Simulation summary

At the r2SCAN meta-GGA level, Sc3MnSi3 (scandium manganese silicide) (space group C2/m) shows a field gradient Vzz (Mn) of -2.16 ×10²¹ V/m², a field gradient's asymmetry (Mn) of 0.37, a quadrupole coupling size (Mn) of 17.2 MHz and a highest NQR line (Mn) of 5.04 MHz. At the PET-OMAD-S (machine-learned potential) level, CaTaN2 (space group I41/amd) shows a volume of 11.7 Å³ per atom. According to r2SCAN meta-GGA, ScRu2Sb (scandium ruthenium antimonide) (space group Fm-3m) has an electrons per atom (filled shells, Sc 3d) of 1.9, a band centre from the Fermi level (filled shells, Sc 3d) of -3.15 eV, an electrons per atom (filled shells, Ru 4d) of 7.6, a band centre from the Fermi level (filled shells, Ru 4d) of -3.00 eV, an electrons per atom (filled shells, Sb 5s) of 1.4 and a band centre from the Fermi level (filled shells, Sb 5s) of -11.61 eV. According to r2SCAN meta-GGA, a neutral Sc vacancy in intermetallic ScRuZn2 (space group Fm-3m) has a change of the net moment by a vacancy of 0.00 μB.